{"formula": "cubic strontium hafnium oxide", "xc": "DFT (PBEsol)", "conventional cell volume (5 atoms) [Å³]": 69.66, "volume per atom [Å³]": 13.93}
{"formula": "B₂PSe₃W", "sg": "P-3m1, no. 164", "xc": "r2SCAN+rVV10", "conventional cell volume (14 atoms) [Å³]": 234.5}
{"formula": "Au₈F₆S", "sg": "R-3, no. 148", "xc": "DFT (PBEsol)", "conventional cell volume (hexagonal axes, Z = 3) [Å³]": 713.6, "volume per atom [Å³]": 15.86}
{"formula": "AuCu₂O₃", "sg": "C2, no. 5", "xc": "r2SCAN meta-GGA", "conventional cell volume (12 atoms) [Å³]": 132.5}
{"formula": "tetragonal europium(III) vanadate", "sg": "I4₁/amd, no. 141", "xc": "r2SCAN meta-GGA", "conventional cell volume (24 atoms) [Å³]": 334.1}
{"formula": "α-cristobalite silicon(IV) oxide", "sg": "P4₁2₁2, no. 92", "xc": "DFT (PBEsol)", "conventional cell volume [Å³]": 179.2, "number of formula units Z": 4}
{"formula": "CoLa₂O₆Zn", "sg": "R-3, no. 148", "xc": "r2SCAN meta-GGA", "conventional cell volume (hexagonal axes, Z = 3) [Å³]": 347.1}
{"formula": "CdHgSe₂", "sg": "P-4m2, no. 115", "xc": "DFT (PBEsol)", "conventional cell volume [Å³]": 114.6, "number of formula units Z": 1}